With DFT-r2SCAN, we obtain for triclinic Ga$_5$Cu$_7$ (space group P$\bar{1}$, #2) an enthalpy of formation of -0.06 eV atom⁻¹.
Calculations on trigonal CdKSbBr$_6$ (space group P312, #149) with PBEsol+D3(BJ) yield an enthalpy of formation of -1.19 eV atom⁻¹.
With r2SCAN+rVV10, we obtain for monoclinic CsTe$_4$ (space group P2$_1$/c, #14) an enthalpy of formation of -0.48 eV atom⁻¹.
With SevenNet-0 (machine-learned potential), we obtain for tetragonal AgNiSc$_2$ (space group P4/mmm, #123) an enthalpy of formation of -0.43 eV atom⁻¹.
Calculations on tetragonal Co$_2$MnMg (space group P4/mmm, #123) with DFT (LDA) (remark: doubtful: it includes the strain energy of another functional's geometry) yield an enthalpy of formation of 0.15 eV atom⁻¹.
With DFT-r2SCAN, we obtain for Mo5Si3C (space group P63/mcm) an enthalpy of formation of -0.32 eV atom⁻¹.
With r2SCAN+rVV10, we obtain for C8H22N2O7 (space group P21) an enthalpy of formation of -0.58 eV atom⁻¹.
With DFT-r2SCAN, we obtain for La3Au8Sn3 (space group Immm) an enthalpy of formation of -0.65 eV atom⁻¹.
Calculations on tetragonal Sr$_4$SbPO (space group I4mm, #107) with r2SCAN+rVV10 yield an enthalpy of formation of -1.82 eV atom⁻¹.
Calculations on rhombohedral W$_2$InLaBa$_3$O$_{12}$ (space group R3m, #160) with DFT-r2SCAN yield an enthalpy of formation of -2.84 eV atom⁻¹.
Calculations on tetragonal MgNaRbSb (space group P4/nmm, #129) with DFT-r2SCAN yield an enthalpy of formation of -0.45 eV atom⁻¹.
With vdW-DF3-opt1, we obtain for monoclinic Zn$_4$Au$_4$Ca$_2$SrBa (space group C2/m, #12) (remark: doubtful: it includes the strain energy of another functional's geometry) an enthalpy of formation of -0.61 eV atom⁻¹.
Calculations on trigonal ZnPb$_5$S$_3$Te$_3$ (space group P3m1, #156) with SevenNet-l3i5 (machine-learned potential) yield an enthalpy of formation of -0.41 eV atom⁻¹.
Calculations on orthorhombic SrLi$_2$Br$_4$ (space group Pnma, #62) with r2SCAN+rVV10 yield an enthalpy of formation of -2.01 eV atom⁻¹.
With r2SCAN+rVV10, we obtain for hexagonal AlTiAs$_2$ (space group P6$_3$/mmc, #194) an enthalpy of formation of -0.48 eV atom⁻¹.
Calculations on hexagonal RhHf$_6$Te$_2$ (space group P$\bar{6}$2m, #189) with DFT-r2SCAN yield an enthalpy of formation of -0.58 eV atom⁻¹.